Calculated properties

| Crystal | Space group | Case | Method | Remark | Result | experiment |
|---|---|---|---|---|---|---|
| Br6 Cl1 Cs2 U1 | R-3, no. 148 | - | r²SCAN+U | - | in-plane (ab) electron effective mass 5.7 m_e; conduction-band effective mass along c 8.9 m_e | - |
| BeCdZn2S4 | R3m | +3% biaxial strain in the (0001) plane, other dimensions held | MACE-MPA-0 (machine-learned potential) | - | energy difference ΔE with respect to the unstrained lattice 16.05 meV per atom; ⟨σ∥⟩ (tension positive) 3.985 GPa | - |
| F10 Hg4 Ni1 | C2/m, no. 12 | - | r²SCAN+U | - | mean atoms-in-molecules (AIM) basin volume for Hg 17.2 Å^3; mean atoms-in-molecules (AIM) basin volume for Ni 9.6 Å^3; mean atoms-in-molecules (AIM) basin volume for F 12.5 Å^3 | - |
| Bi1 Ir1 Mg2 | P4/mmm, no. 123 | - | r²SCAN | - | modulus of rigidity 15.2 GPa; modulus of elasticity 42.4 GPa; Poisson's ratio 0.39; mass density 9.08 g/cm³; modulus of hydrostatic compression 56.8 GPa; universal anisotropy 18 | - |
| O1 Se1 Th1 | P4/nmm, no. 129 | Se vacancy defect (v(Se)), in the growth limit that most favours this defect | r²SCAN with HSE06 band edges | further charges may be stable | E_f(q = +2, EF = E_VBM) -2.60 eV; E_f(q = +1, EF = E_VBM) -1.08 eV | - |
| Ge1 Ni1 O3 | R-3, no. 148 | - | r²SCAN | - | modulus of rigidity 105 GPa; modulus of elasticity 271 GPa | - |
| Co2 Cu3 N3 Sr2 | P4/nmm, no. 129 | - | r²SCAN | - | mass density 5.89 g/cm³; E_compound − E_competing phases 206 meV per atom; cohesive energy Ec 4.08 eV/atom; DOS at EF 0.25 per eV per atom | - |
| In1 O4 Sb1 | P2_1/c, no. 14 | substitutional W on the Sb site (W(Sb)) | HSE06 | - | ε(0/1+) − Ev 2.71 eV; Ec − ε(0/1+) 0.02 eV | - |
| AlSb | F-43m | holes | HSE06 with spin–orbit coupling | - | Seebeck coefficient at 300 K and a carrier concentration of 1e+18 cm⁻³ 431 μV/K; Seebeck coefficient at 300 K and a carrier concentration of 1e+19 cm⁻³ 239 μV/K; Seebeck coefficient at 300 K and a carrier concentration of 1e+20 cm⁻³ 88 μV/K; Seebeck coefficient at 300 K and a carrier concentration of 1e+21 cm⁻³ 30 μV/K | - |
| Cu1 La2 N1 | Cmcm, no. 63 | - | r²SCAN | - | average interband ε₂ between 800 and 2500 nm 16 | - |
| SiAsTe3 | R-3 | F on Te's site | r²SCAN+rVV10 with HSE06 band edges | further charges may be stable | E_ZPL (hole capture, initial charge 0) 0.80 eV; dFC (hole capture, initial charge state 0) 0.46 eV; mean phonon energy ħω for hole capture at q = 0 14 meV; lower limit of the Huang-Rhys parameter for hole capture at q = 0 32.7; classical NMP hole-capture barrier (initial charge state 0) 0.06 eV | - |
| Cs4 Fe1 O3 | P-1, no. 2 | - | r²SCAN+U+rVV10 | - | RMS atomic displacement (O, a axis, 298 K) 0.145 Å; RMS atomic displacement (O, b axis, 298 K) 0.149 Å; square root of the c-axis mean-square displacement (MSD) of O at 298 K 0.185 Å | - |
| C5H13N3O3 | P-1, no. 2 | (001)-plane biaxial strain: +1% | HSE06+D3(BJ) | - | calculated VBM–CBM gap 5.74 eV | - |
| C10H12Cl6FeO8Ru2 | P2_1/c, no. 14 | - | r²SCAN+U+rVV10 | - | formation enthalpy -0.70 eV/atom | - |
| C54 TiSi2 | - | - | r²SCAN | - | orientation-averaged linear CTE (100 K) 3.5 ×10⁻⁶ K⁻¹; orientation-averaged linear CTE (200 K) 8.0 ×10⁻⁶ K⁻¹; orientation-averaged linear CTE (300 K) 9.6 ×10⁻⁶ K⁻¹; orientation-averaged linear CTE (400 K) 10.2 ×10⁻⁶ K⁻¹; orientation-averaged linear CTE (500 K) 10.6 ×10⁻⁶ K⁻¹; orientation-averaged linear CTE (700 K) 10.9 ×10⁻⁶ K⁻¹ | linear thermal expansion coefficient = 12.5 10⁻⁶/K |
| La2Pt4AlGe3 | P-4m2 | - | r²SCAN | - | size of the Al NMR quadrupolar coupling CQ 5.33 MHz; highest nuclear quadrupole resonance frequency of aluminum 1.60 MHz | - |
| Ir1 Pt8 | I4/mmm, no. 139 | - | PBEsol | - | volume 14.9 Å³ per atom | - |
| Cs2Se3 | Cmc21 | - | HSE06 with spin–orbit coupling | - | intrinsic σ/τ along the a axis at 900 K 0.0011 ×10¹⁸ per Ω m s; undoped conductivity σ along lattice vector c divided by scattering time τ at 900 K 0.00066 ×10¹⁸ per Ω m s | - |
| NiAs-type IrSn | P63/mmc | - | r²SCAN | - | density of states N(E) averaged over approximately EF ± 0.4 eV 0.416 states/eV per atom | - |
| Er2V2O7 | Fd-3m | - | r²SCAN+U and HSE06 | - | static dielectric constant 129.0 | - |
| O6 Pt3 Zn1 | Cmmm, no. 65 | - | r²SCAN | - | volume 11.2 Å³ per atom | - |
| B1 Fe1 Li1 O3 | P1, no. 1 | - | r²SCAN+U shifted to the HSE06 gap | - | absorption threshold for vertical transitions at α = 1 μm⁻¹ 3.68 eV; calculated optical absorption onset relative to Eg 0.34 eV; absorption threshold for vertical transitions at α = 10 μm⁻¹ 5.67 eV; coefficient of direct absorption for 589 nm light 0.00 per μm; ideal PCE at 0.5 μm absorber thickness (direct transitions only) 0.8 % | - |
| stibivanite (VSb2O5) | C2/c | at 300 K | r²SCAN+U | - | third-order anharmonic force in classically sampled thermal configurations as a percent of the harmonic force 15; four-phonon share of heat-carrying phonon scattering in per cent 19; coherence contribution to lattice thermal conductivity in percent 9 | - |
| MoPd4 | R-3m | - | r²SCAN | - | frequency of the lowest Γ-point optical mode (negative values denote imaginary frequencies) 54.12 1/cm | - |